Computed values

r2SCAN+rVV10 gives fcc Ag(110) on orthorhombic SrZrO3(010), coincidence cell 4 a shortest nearest-neighbor distance across the interface of 2.30 angstrom and an interface dipole barrier of 0.953 eV. r2SCAN+rVV10 gives R-3m Bi(0001) on P4/nmm BiOCl(001) a shortest nearest-neighbor distance across the interface of 3.54 angstrom and an interface dipole barrier of -0.495 eV.